First-principles data

Q: What does DFT (r2SCAN) give for AuCu (Pmma)?
A: The imaginary part of the interband dielectric function at 3 eV is 7.7 and the imaginary part of the interband dielectric function at 5 eV is 4.8.

Task: estimate the DFT (r2SCAN) result for As4CuLa2Ni3 (P-4m2).
Answer: plasma frequency ωp 3.28 eV, rms Fermi velocity ⟨v_F²⟩^(1/2) 4.52 ×10⁵ m/s, resistivity–mean free path product (ρλ) 22.2 ×10⁻¹⁶ Ω m², lowest free-carrier plasma energy 2.63 eV, ωp,max 3.56 eV and product of resistivity and electron mean free path along the most favourable axis 18.8 ×10⁻¹⁶ Ω m²

Q: What does DFT (r2SCAN) give for Zr2Rh3Al (P63/mmc)?
A: The elastic shear modulus is 61.6 GPa, the elastic modulus is 166 GPa, the Poisson's ratio (μ) is 0.35, the mass density is 8.80 g/cm³, the inverse volume compressibility is 185 GPa and the universal elastic anisotropy index is 3.0.

Q: What does r²SCAN+rVV10 give for I2K4O (I4/mmm)?
A: The VB1–VB2 splitting is 0.00 eV.

Q: What does HSEsol give for FLi?
A: The static dielectric constant κ is 8.9.
Experimentally, it has a static permittivity of 9.01.

Q: What does r²SCAN+rVV10 give for Pt3Te8 (R-3)?
A: The CIELAB lightness L* is 78, the colour parameter a* is 3, the b* value is 0.00 and the CIELAB chroma C* is 3.

Task: estimate the DFT (r2SCAN) result for Co2HfMg (Fm-3m).
Answer: V/N 14.6 Å3/atom

Task: estimate the DFT (r2SCAN) result for ThCu2In (P63/mmc).
Answer: reflectance dip wavelength 520 nm and reflectance at the local minimum of the reflection spectrum 50 %